DFT results

Crystal & Symmetry & Functional & Result \\
\hline
calcium zirconate (CaZrO3) & R-3, no. 148 & rigid-ion Morse (force field) & conventional cell volume (hexagonal axes, Z = 6) 417.6 Å³; volume per atom 13.92 Å³ \\
TiW2Nb3C3 & R3, no. 146 & MACE-MPA-0 (machine-learned potential) & cell volume (hexagonal axes) 358.1 Å³; number of formula units Z 3 \\